crystal	space group	method	remark	result
iron disilicide	No. 225	r²SCAN	has imaginary modes	wavenumber of the most imaginary phonon mode -57 cm⁻¹; ω_max 375 cm⁻¹
magnesium scandium titanium sulfide Mg₂Sc₃TiS₈	No. 166	r²SCAN	has imaginary modes	wavenumber of the most imaginary phonon mode -158 cm⁻¹
lanthanum bismuth titanium oxide La₂Bi₂Ti₃O₁₂	No. 42	r²SCAN	has imaginary modes	wavenumber of the most imaginary phonon mode -194 cm⁻¹; ω_max 877 cm⁻¹; maximum ωLO(Γ) 845 cm⁻¹
silver(I) cyanide	No. 160	r2SCAN+rVV10	has imaginary modes	wavenumber of the most imaginary phonon mode -16 cm⁻¹; ω_max 2221 cm⁻¹; maximum ωLO(Γ) 2221 cm⁻¹